Crystal	Space group	System	Method	Remark	Seebeck coefficient at 900 K (doping 1e+18 per cm³) [μV/K]	Seebeck coefficient at 900 K (doping 1e+19 per cm³) [μV/K]	Seebeck coefficient at 900 K (doping 1e+20 per cm³) [μV/K]	Seebeck coefficient at 900 K (doping 1e+21 per cm³) [μV/K]
NaBa<sub>4</sub>Bi<sub>3</sub>O<sub>12</sub>	Im-3m	holes	r2SCAN + spin-orbit coupling	The undoped crystal's own electrons and holes change the coefficient by 10 μV/K or more up to 10¹⁸ per cm³ at 900 K, and the second set's often at heavier doping and lower temperature too. Those values hang on the gap, and on giving electrons and holes the same relaxation time. r2SCAN usually makes a gap too narrow. HSE06 gives these bands a gap of 2.13 eV	484	640	446	248
Cu<sub>3</sub>PO<sub>4</sub>	P-43m	holes	HSE06 + spin-orbit coupling	-	645	605	409	214